Simulation summary

Crystal & Symmetry & System & Method & Result \\
\hline
RbBeVS4 & I-4 & - & a learned potential, harmonic, on a structure that the potential relaxed and DFT didn't & edge ratio ν$_{high}$/ν$_{low}$ of the lowest-lying vibrational band gap predicted by an ML potential (1 for a gapless spectrum) 1.07; zero-point vibrational energy (ZPVE) from a machine-learning interatomic potential 47.0 meV per atom; MLIP vibrational entropy S$_{vib}$ at 298 K 212.1 J/(mol K) \\
Ca$_{3}$CoAlO$_{6}$ & R$\bar{3}$c & element: Ca & a learned potential, harmonic, on a structure that the potential relaxed and DFT didn't & edge ratio ν$_{high}$/ν$_{low}$ of the lowest-lying vibrational band gap predicted by an ML potential (1 for a gapless spectrum) 1; zero-point vibrational energy (ZPVE) from a machine-learning interatomic potential 70.3 meV per atom; MLIP vibrational entropy S$_{vib}$ at 298 K 178 J/(mol K); average vibrational frequency of Ca from a machine-learning potential 240 cm-1; single-axis rms vibrational amplitude of calcium at 298 K with a machine learning interatomic potential 0.068 Å \\
BaReO$_{3}$Cl$_{3}$ & Pmn2$_{1}$ & - & a learned potential, harmonic, on a structure that the potential relaxed and DFT didn't & edge ratio ν$_{high}$/ν$_{low}$ of the lowest-lying vibrational band gap predicted by an ML potential (1 for a gapless spectrum) 1.16; zero-point vibrational energy (ZPVE) from a machine-learning interatomic potential 51.4 meV per atom; MLIP vibrational entropy S$_{vib}$ at 298 K 244.8 J/(mol K) \\
Na$_{2}$NiCl$_{6}$ & P2$_{1}$/c & element: Na & a learned potential, harmonic, on a structure that the potential relaxed and DFT didn't & edge ratio ν$_{high}$/ν$_{low}$ of the lowest-lying vibrational band gap predicted by an ML potential (1 for a gapless spectrum) 1.18; zero-point vibrational energy (ZPVE) from a machine-learning interatomic potential 33.5 meV per atom; MLIP vibrational entropy S$_{vib}$ at 298 K 304.2 J/(mol K); average vibrational frequency of Na from a machine-learning potential 126 cm-1; single-axis rms vibrational amplitude of sodium at 298 K with a machine learning interatomic potential 0.189 Å \\
GaO & P2$_{1}$/m & - & a learned potential, harmonic, on a structure that the potential relaxed and DFT didn't & edge ratio ν$_{high}$/ν$_{low}$ of the lowest-lying vibrational band gap predicted by an ML potential (1 for a gapless spectrum) 1.02; zero-point vibrational energy (ZPVE) from a machine-learning interatomic potential 62.2 meV per atom; MLIP vibrational entropy S$_{vib}$ at 298 K 45.2 J/(mol K) \\
Li$_{2}$TiWO$_{6}$ & R3 & - & a learned potential, harmonic, on a structure that the potential relaxed and DFT didn't & edge ratio ν$_{high}$/ν$_{low}$ of the lowest-lying vibrational band gap predicted by an ML potential (1 for a gapless spectrum) 1.11; zero-point vibrational energy (ZPVE) from a machine-learning interatomic potential 73.9 meV per atom; MLIP vibrational entropy S$_{vib}$ at 298 K 165 J/(mol K) \\
Ta3NTe3 & P63/m & element: Te & a learned potential, harmonic, on a structure that the potential relaxed and DFT didn't & edge ratio ν$_{high}$/ν$_{low}$ of the lowest-lying vibrational band gap predicted by an ML potential (1 for a gapless spectrum) 1.49; zero-point vibrational energy (ZPVE) from a machine-learning interatomic potential 30.6 meV per atom; MLIP vibrational entropy S$_{vib}$ at 298 K 246.4 J/(mol K); average vibrational frequency of Te from a machine-learning potential 145 cm-1; single-axis rms vibrational amplitude of tellurium at 298 K with a machine learning interatomic potential 0.070 Å \\
Ca3MgGe5O14 & P321 & - & a learned potential, harmonic, on a structure that the potential relaxed and DFT didn't & edge ratio ν$_{high}$/ν$_{low}$ of the lowest-lying vibrational band gap predicted by an ML potential (1 for a gapless spectrum) 1.06; zero-point vibrational energy (ZPVE) from a machine-learning interatomic potential 74.5 meV per atom; MLIP vibrational entropy S$_{vib}$ at 298 K 421 J/(mol K) \\
ThRu$_{2}$ & Fd$\bar{3}$m & - & PET-MAD, harmonic, on a structure that the potential relaxed and DFT didn't & edge ratio ν$_{high}$/ν$_{low}$ of the lowest-lying vibrational band gap predicted by an ML potential (1 for a gapless spectrum) 1; zero-point vibrational energy (ZPVE) from a machine-learning interatomic potential 20.1 meV per atom; MLIP vibrational entropy S$_{vib}$ at 298 K 134.1 J/(mol K) \\
Na$_{2}$C$_{2}$O$_{4}$ & I4$_{1}$/amd & - & a learned potential, harmonic, on a structure that the potential relaxed and DFT didn't & edge ratio ν$_{high}$/ν$_{low}$ of the lowest-lying vibrational band gap predicted by an ML potential (1 for a gapless spectrum) 1.17; zero-point vibrational energy (ZPVE) from a machine-learning interatomic potential 101.7 meV per atom; MLIP vibrational entropy S$_{vib}$ at 298 K 141.6 J/(mol K) \\
SrNiN & Cmcm & - & PET-OMat, harmonic (on a structure that the potential relaxed and DFT didn't) & edge ratio ν$_{high}$/ν$_{low}$ of the lowest-lying vibrational band gap predicted by an ML potential (1 for a gapless spectrum) 1.52; zero-point vibrational energy (ZPVE) from a machine-learning interatomic potential 45.8 meV per atom; MLIP vibrational entropy S$_{vib}$ at 298 K 87.0 J/(mol K); MLIP harmonic C$_{V}$(298 K) 64.5 J/(mol K) \\
KTaCl6 & I-4 & - & a learned potential, harmonic, on a structure that the potential relaxed and DFT didn't & edge ratio ν$_{high}$/ν$_{low}$ of the lowest-lying vibrational band gap predicted by an ML potential (1 for a gapless spectrum) 1.14; zero-point vibrational energy (ZPVE) from a machine-learning interatomic potential 29.9 meV per atom; MLIP vibrational entropy S$_{vib}$ at 298 K 319.2 J/(mol K) \\